Simulation summary

FeOCl (P4/nmm)
functional: r2SCAN+U+rVV10
net moment per formula unit: 0.00 μB

Bi3SbTe6 (R-3m)
functional: HSE06+D3
magnetic moment: 0.00 μB per formula unit